Computed values

We ran PET-OMat-S (machine-learned potential) on tetragonal Li2 Na1 Rb1 Se2 (space group P4mm) and found that its cell volume is 152.5 Å³ and its number of formula units Z is 1.

We ran DFT-LDA on NaLiTa2O6 (space group R3) and found that its unit cell volume (hexagonal axes, 30 atoms) is 328.5 Å³.

We ran PET-OMAD-S (machine-learned potential) on tetragonal Ge1 O8 Ti3 (space group P4̄m2) and found that its unit cell volume (12 atoms) is 134.3 Å³.

We ran r2SCAN meta-GGA on cubic Ba1 O6 Pb1 Zr2 (space group Fm3̄m) and found that its unit cell volume is 585.3 Å³ and its number of formula units Z is 4.

We ran DFT (PBEsol) on AlSnTe2 (space group P4/mmm) and found that its unit cell volume (4 atoms) is 111.6 Å³.

When Ba2ZnO2I2 (space group C2/m) is calculated with PBEsol+D3(BJ), the cell volume is 356.5 Å³ and the number of atoms in the cell is 14.

When Bi2InS4 (space group R-3m) is calculated with r2SCAN+rVV10, the conventional cell volume (hexagonal axes) is 525.8 Å³ and the number of formula units Z is 3.

We ran r2SCAN+rVV10 on monoclinic K2 S1 Se2 Zr1 (space group C2/c) and found that its conventional cell volume (24 atoms) is 736.6 Å³.

We ran PBE+D3(BJ) on monoclinic Bi2 In1 Sb1 Te6 (space group Cm) and found that its unit-cell volume (20 atoms) is 647.0 Å³.

When hexagonal B2 Os3 U1 (space group P6/mmm) is calculated with r2SCAN meta-GGA, the volume of the conventional unit cell is 79.02 Å³ and the number of formula units Z is 1.

We ran SCAN+rVV10 on trigonal Ga3 In1 S1 Te3 (space group P3m1) and found that its volume of the unit cell (8 atoms) is 235.8 Å³.

We ran SevenNet-0 (machine-learned potential) on trigonal La2 Lu1 O6 Y1 (space group P3m1) and found that its volume of the conventional unit cell is 150.2 Å³ and its number of formula units Z is 1.

When cubic O6 Ra2 Re1 Tc1 (space group Fm3̄m) is calculated with r2SCAN meta-GGA, the volume of the unit cell is 544.8 Å³ and the number of formula units Z is 4.

We ran r2SCAN+rVV10 on LaPdBi (space group P63mc) and found that its volume of the unit cell is 155.8 Å³ and its number of formula units Z is 2.

When α-SnSe (space group Pnma) is calculated with rVV10, the volume of the unit cell is 230.8 Å³ and the number of formula units Z is 4.

We ran r2SCAN meta-GGA on trigonal Dy1 O8 Rb1 W2 (space group P3̄m1) and found that its volume of the conventional unit cell (12 atoms) is 239.2 Å³ and its volume per atom is 19.93 Å³.

We ran r2SCAN meta-GGA on trigonal Mo1 Ru1 (space group P3̄m1) and found that its unit-cell volume (8 atoms) is 118.0 Å³.

We ran PET-OMat-S (machine-learned potential) on Sn2SeTe (space group Pmm2) and found that its cell volume is 124.1 Å³ and its number of formula units Z is 1.

We ran r2SCAN meta-GGA on monoclinic Ge1 La1 Pd1 (space group C2/m) and found that its cell volume is 276.8 Å³ and its number of formula units Z is 4.

We ran MACE-MPA-0 (machine-learned potential) on tetragonal La1 Li1 S8 Y4 (space group I4̄) and found that its unit cell volume (Z = 2) is 592.4 Å³.

We ran DFT (PBEsol) on orthorhombic zirconium monoboride (ZrB) (space group Pnma) and found that its cell volume is 105.7 Å³ and its number of atoms in the cell is 8.

We ran r2SCAN meta-GGA on monoclinic K3 Si1 Te3 (space group C2/m) and found that its unit cell volume is 1056 Å³ and its number of atoms in the cell is 28.

We ran MS1 on orthorhombic Ga2 In2 S1 Te3 (space group Fmm2) and found that its unit cell volume is 936.0 Å³ and its number of formula units Z is 4.

We ran PET-OMat-S (machine-learned potential) on tetragonal Cu1 Pt1 Sc1 (space group I4mm) and found that its volume of the conventional unit cell is 97.40 Å³ and its number of formula units Z is 2.

We ran DFT (PBEsol) on tetragonal Nb1 O6 Pb1 Sr2 (space group P4/mmm) and found that its unit-cell volume is 146.3 Å³, its number of atoms in the cell is 10 and its volume per atom is 14.63 Å³.

We ran DFT (PBEsol) on orthorhombic Ge4 S3 Se2 Sn1 (space group Imm2) and found that its unit-cell volume is 427.1 Å³, its number of formula units Z is 2 and its volume per atom is 21.36 Å³.

We ran LAK on cubic Al1 Co1 Hf1 Ru1 (space group F4̄3m) and found that its unit cell volume (Z = 4) is 235.4 Å³ and its volume per atom is 14.71 Å³.

We ran DFT (PBEsol) on trigonal Ag3 As6 La3 Li1 Mg2 (space group P31m) and found that its unit cell volume is 341.7 Å³, its number of formula units Z is 1 and its volume per atom is 22.78 Å³.

We ran r2SCAN meta-GGA on Ag2GaBSe4 (space group I-4) and found that its unit cell volume (16 atoms) is 351.4 Å³ and its volume per atom is 21.96 Å³.

When monoclinic Cd1 K4 Sn2 Zn1 (space group C2/m) is calculated with DFT (PBEsol), the volume of the unit cell is 561.7 Å³, the number of formula units Z is 2 and the volume per atom is 35.11 Å³.

We ran DFT (PBEsol) on hexagonal Cs1 Hg1 Sb1 (space group P6₃/mmc) and found that its cell volume V is 235.1 Å³ and its number of formula units Z is 2.

We ran MACE-MPA-0 (machine-learned potential) on rhombohedral Ir1 Sr2 Zn1 (space group R3m) and found that its volume of the unit cell (hexagonal axes, 12 atoms) is 394.4 Å³.